Calculated properties

According to PBEsol+DMFT, cubic perovskite TlMnF3 (-1% uniaxial strain parallel to [001]) has a maximum long-time d-shell magnetic moment in the paramagnetic phase of 4.902 μ_B and a max. d-shell μ_inst of 4.912 μ_B.
According to PBEsol+DMFT, a Ge-on-N substitution (Ge_N) in rhombohedral MnCN2 (space group R-3m, no. 166) (1-in-16 replacement) has a maximum long-time d-shell magnetic moment in the paramagnetic phase of 4.788 μ_B and a max. d-shell μ_inst of 4.810 μ_B.